Calculated properties

1. Nb₂Pd₉Te (P4/mmm, tetragonal): r2SCAN shear modulus 54.4 GPa, Young's modulus 147 GPa, Poisson ratio 0.35, density 11 g/cm³, hydrostatic bulk modulus 163 GPa, universal anisotropy index 0.50
2. Sc6Zn2CO (Fm-3m): r2SCAN shear modulus 83.9 GPa, Young's modulus 198 GPa, Poisson ratio 0.18, density 4.12 g/cm³, hydrostatic bulk modulus 104 GPa, universal anisotropy index 0.00
3. delafossite CuFeO2 (R-3m): r²SCAN+U shear modulus 50 GPa, Young's modulus 135 GPa
4. CaCuTeF (P4/nmm, tetragonal): r2SCAN shear modulus 15.5 GPa, Young's modulus 43.0 GPa, Poisson ratio 0.39, density 5.52 g/cm³, hydrostatic bulk modulus 62.8 GPa, universal anisotropy index 3.6
5. RuSeS (P2₁3, cubic): r2SCAN shear modulus 115 GPa, Young's modulus 281 GPa, Poisson ratio 0.22, density 7.21 g/cm³, hydrostatic bulk modulus 164 GPa, universal anisotropy index 0.35
6. La₂FeCoGe₂C (Cm, monoclinic): r2SCAN shear modulus 47.8 GPa, Young's modulus 121 GPa, Poisson ratio 0.26, density 6.94 g/cm³, hydrostatic bulk modulus 81.5 GPa, universal anisotropy index 1.3
7. LiRhAl2 (Fm-3m): r2SCAN shear modulus 65.7 GPa, Young's modulus 169 GPa, Poisson ratio 0.28, density 5.05 g/cm³, hydrostatic bulk modulus 130 GPa, universal anisotropy index 2.0
8. Ti₂NbZn₃ (P4/mmm, tetragonal): r2SCAN shear modulus 71.9 GPa, Young's modulus 182 GPa, Poisson ratio 0.26, density 6.86 g/cm³, hydrostatic bulk modulus 129 GPa, universal anisotropy index 1.2
9. Ni₄Au₂Sn₇ (C2/m, monoclinic): r2SCAN shear modulus 45.7 GPa, Young's modulus 120 GPa, Poisson ratio 0.31, density 9.66 g/cm³, hydrostatic bulk modulus 104 GPa, universal anisotropy index 0.13
10. Os2GeSi2 (Pbcn): r2SCAN shear modulus 131 GPa, Young's modulus 330 GPa
11. Cu₂PtO₃ (Cccm, orthorhombic): r²SCAN+U shear modulus 44 GPa, Young's modulus 122 GPa
12. MgRh₂Ga (P4/mmm, tetragonal): r2SCAN shear modulus 91.4 GPa, Young's modulus 233 GPa, Poisson ratio 0.28, density 8.97 g/cm³, hydrostatic bulk modulus 173 GPa, universal anisotropy index 0.04
13. Ni2Pt3 (C2/m): r2SCAN shear modulus 82 GPa, Young's modulus 219 GPa
14. In4AsSe3 (I4/mmm): r²SCAN+rVV10 shear modulus 27.8 GPa, Young's modulus 73.2 GPa, Poisson ratio 0.31, density 6.66 g/cm³, hydrostatic bulk modulus 65.6 GPa, universal anisotropy index 0.18
15. BaCu2SnS4 (P3121): r2SCAN shear modulus 27.8 GPa, Young's modulus 72.2 GPa, Poisson ratio 0.30, density 4.58 g/cm³, hydrostatic bulk modulus 59.0 GPa, universal anisotropy index 0.01 [lab value: BaCu2SnS4 (trigonal, P31): density = 4.582 g/cm³ (calculated from X-ray cell)]
16. MgNbPd4 (C2/m): r2SCAN shear modulus 56.1 GPa, Young's modulus 151 GPa, Poisson ratio 0.34, density 9.67 g/cm³, hydrostatic bulk modulus 161 GPa, universal anisotropy index 1.4
17. Sr2Mg3Pd2 (C2/m): r2SCAN shear modulus 20.0 GPa, Young's modulus 51.7 GPa, Poisson ratio 0.29, density 4.34 g/cm³, hydrostatic bulk modulus 40.9 GPa, universal anisotropy index 0.49
18. NaNb₆Se₈ (P3̄, trigonal): r2SCAN shear modulus 51 GPa, Young's modulus 126 GPa
19. Ca₂GaSbSe₅ (Cmc2₁, orthorhombic): r²SCAN+rVV10 shear modulus 24.8 GPa, Young's modulus 63.6 GPa, Poisson ratio 0.28, density 4.94 g/cm³, hydrostatic bulk modulus 48.8 GPa, universal anisotropy index 0.56
20. Sr₂NiCu (P6₃/mmc, hexagonal): r²SCAN+rVV10 shear modulus 11 GPa, Young's modulus 29 GPa
21. Nb₂O₃ (C2/c, monoclinic): r2SCAN shear modulus 113 GPa, Young's modulus 292 GPa, Poisson ratio 0.29, density 6.87 g/cm³, hydrostatic bulk modulus 229 GPa, universal anisotropy index 0.64
22. Al₂GeS (I4̄2d, tetragonal): r2SCAN shear modulus 38.1 GPa, Young's modulus 96.5 GPa, Poisson ratio 0.27, density 3.01 g/cm³, hydrostatic bulk modulus 68.9 GPa, universal anisotropy index 0.68
23. Y₂CuInSe₄ (Cmcm, orthorhombic): r²SCAN+rVV10 shear modulus 27.1 GPa, Young's modulus 69.3 GPa, Poisson ratio 0.28, density 5.58 g/cm³, hydrostatic bulk modulus 52.5 GPa, universal anisotropy index 0.50
24. CaMg3Hg2Bi4 (P2/m): r²SCAN+rVV10 shear modulus 17 GPa, Young's modulus 46 GPa
25. La₃Y₃Al₂₂ (Cm, monoclinic): r2SCAN shear modulus 47.4 GPa, Young's modulus 118 GPa, Poisson ratio 0.25, density 3.76 g/cm³, hydrostatic bulk modulus 77.4 GPa, universal anisotropy index 0.34
26. Ag₂HgF₅ (C2/c, monoclinic): r2SCAN shear modulus 12 GPa, Young's modulus 33 GPa
27. LaPdSbO₆ (P312, trigonal): r2SCAN shear modulus 54.9 GPa, Young's modulus 146 GPa, Poisson ratio 0.33, density 6.19 g/cm³, hydrostatic bulk modulus 143 GPa, universal anisotropy index 0.59
28. La₃Rh₂Si₄ (C2/m, monoclinic): r2SCAN shear modulus 41.6 GPa, Young's modulus 109 GPa, Poisson ratio 0.31, density 6.19 g/cm³, hydrostatic bulk modulus 94.3 GPa, universal anisotropy index 0.35
29. Ba₂Zn₄Al₃Sn (P4̄m2, tetragonal): r2SCAN shear modulus 30.9 GPa, Young's modulus 77.3 GPa, Poisson ratio 0.25, density 5.26 g/cm³, hydrostatic bulk modulus 51.4 GPa, universal anisotropy index 0.19
30. YPt₂B₂ (C2/c, monoclinic): r2SCAN shear modulus 62.4 GPa, Young's modulus 168 GPa, Poisson ratio 0.35, density 11.5 g/cm³, hydrostatic bulk modulus 179 GPa, universal anisotropy index 0.78
31. Rb2NbSCl5 (I4mm): r²SCAN+rVV10 shear modulus 9.6 GPa, Young's modulus 24.7 GPa, Poisson ratio 0.28, density 3.20 g/cm³, hydrostatic bulk modulus 18.8 GPa, universal anisotropy index 0.63
32. Ho₂OCl₃ (C2/m, monoclinic): r²SCAN+rVV10 shear modulus 26 GPa, Young's modulus 66 GPa